Calculated properties

Compound, Symmetry, Method, Result
TiF3, C2/c, r²SCAN+U, C44 34.7 GPa; C55 37.5 GPa; C66 28.6 GPa; C15 22.5 GPa; C25 -22.9 GPa; C35 2.6 GPa
Ge₄TeSe₃, "R3m, No. 160", r²SCAN+rVV10, average linear thermal expansion coefficient at 300 K 11.5 ×10⁻⁶ K⁻¹; mean coefficient of linear thermal expansion from 300 to 1000 K 11.6 ×10⁻⁶ K⁻¹; fully quasi-harmonic thermal expansion coefficient at 300 K 12.2 ×10⁻⁶ K⁻¹; average Gruneisen parameter at 300 K 0.66; thermal pressure coefficient γ_V at 300 K 1.1 MPa/K; zero-point lattice expansion ΔV/V 0.16 % of volume